Simulation summary

Ga5Sb3Se3 in Pmm2; GGA-PBEsol; volume of the unit cell: 304.2 Å³; number of formula units Z: 1
Pd2CuSn4 in R-3m; r²SCAN; volume of the unit cell (hexagonal axes, 21 atoms): 436.2 Å³; volume per atom: 20.77 Å³
Lu2In2S in R-3m; SevenNet-l3i5 (machine-learned potential); volume of the unit cell (hexagonal axes, Z = 3): 364.7 Å³
Ni3TeO6 in Pc; r²SCAN; volume of the unit cell: 200.4 Å³; number of formula units Z: 2